DFT results

Co7Fe8Mn2B2 [Cmmm]
functional: DFT (PBE)
cell volume: 412.3 Å³
number of atoms in the cell: 38
volume per atom: 10.85 Å³

AlCuNi2 [P2/m]
functional: r2SCAN meta-GGA
unit cell volume (Z = 1): 45.57 Å³

RuZr3 [Immm]
functional: MS-PBEl
unit-cell volume: 160.1 Å³
number of atoms in the cell: 8

CuPt5 [P4/mmm]
functional: r2SCAN meta-GGA
cell volume (Z = 1): 88.33 Å³

Zr2Sn3S7Se3 [P3m1]
functional: rVV10
unit cell volume (Z = 1): 364.3 Å³
volume per atom: 24.28 Å³

Hg2CdMg3Te6 [C2/m]
functional: DFT (PBEsol)
unit cell volume (24 atoms): 848.6 Å³

ordered CdSe0.8Te0.2 [R3m]
functional: vdW-DF-cx
cell volume (hexagonal axes, 30 atoms): 898.0 Å³

NiGe2SeTe2 [I4/mmm]
functional: DFT (PBEsol)
remark: not the ground state; doubtful
cell volume V: 259.8 Å³
number of formula units Z: 2

Ag3Ca6Si5 [Cm]
functional: r2SCAN meta-GGA
cell volume V: 644.8 Å³
number of formula units Z: 2

Tl2PbNpI8 [P2/m]
functional: r2SCAN+U
volume of the conventional unit cell (Z = 1): 572.2 Å³

NbTaY2Si2 [P-4m2]
functional: r2SCAN meta-GGA
volume of the unit cell (6 atoms): 124.7 Å³

FeBaRaTeO6 [I-4m2]
functional: r2SCAN+U
unit cell volume (20 atoms): 282.4 Å³

Y2O2BrI [P4mm]
functional: r2SCAN+D3(BJ)
conventional cell volume (6 atoms): 131.8 Å³

Te [C2]
functional: MACE-MPA-0 (machine-learned potential)
remark: doubtful: it relaxed to a cell whose proportions differ from the given one's by over 8%
unit-cell volume: 195.7 Å³
number of atoms in the cell: 6

PuIn2 [Fd-3m]
functional: HSE06 hybrid DFT
cell volume: 613.9 Å³
number of atoms in the cell: 24
volume per atom: 25.58 Å³

Ti2HfC3 [P3m1]
functional: rev-vdW-DF2
unit cell volume (6 atoms): 83.37 Å³